Simulation summary

Bi₃Pb (space group Cm, No. 8) by AM05 -> volume of the conventional unit cell 273.4 Å³, number of atoms in the cell 8
Ti₃CrAl₂ (space group P3̄m1, No. 164) by r2SCAN -> unit-cell volume (6 atoms) 91.32 Å³
Hf₃Ti (space group P6₃/mmc, No. 194) by r2SCAN -> unit cell volume 168.9 Å³, number of formula units Z 2, volume per atom 21.11 Å³
RbSnGeSbTe (space group P4₂, No. 77) by HSE06 -> volume of the unit cell 722.4 Å³, number of atoms in the cell 20
NiAu3 (space group C2/m) by EAM (force field) -> unit cell volume 125.5 Å³, number of atoms in the cell 8
AgLuS2 (space group R-3m) by PET-MAD-S 1.6 (machine-learned potential) -> unit cell volume (hexagonal axes, 12 atoms) 248.2 Å³
LaThN₂I (space group P2₁/m, No. 11) by PBEsol -> unit cell volume 249.4 Å³, number of atoms in the cell 10
wurtzite aluminum arsenide by PBE -> unit-cell volume 94.19 Å³, number of formula units Z 2
BaInTaO₅ (space group C2/c, No. 15) by r2SCAN -> conventional cell volume 501.4 Å³, number of formula units Z 4
ScNbFeSiGe (space group Cm) by r2SCAN -> unit-cell volume 311.8 Å³, number of atoms in the cell 20, volume per atom 15.59 Å³
AgAlSSe (space group Pm) by vdW-DF-cx -> unit cell volume 178.0 Å³, number of formula units Z 2, volume per atom 22.26 Å³
Cd₂Hg₃Se₂Te₃ (space group Cm, No. 8) by Stillinger-Weber (force field) -> cell volume 627.6 Å³, number of formula units Z 2
CaPd₅ (space group F4̄3m, No. 216) by PET-OMat-S (machine-learned potential) -> unit cell volume 424.5 Å³, number of atoms in the cell 24
RbVOF₃ (space group Pbam, No. 55) by r²SCAN+U -> conventional cell volume (24 atoms) 387.6 Å³, volume per atom 16.15 Å³
CaAuAl₂ (space group Cmcm, No. 63) by PET-MAD-S 1.6 (machine-learned potential) -> cell volume V 321.5 Å³, number of atoms in the cell 16
Mg₄SSe₃ (space group P6̄m2, No. 187) by PBEsol -> unit cell volume 188.3 Å³, number of formula units Z 1, volume per atom 23.54 Å³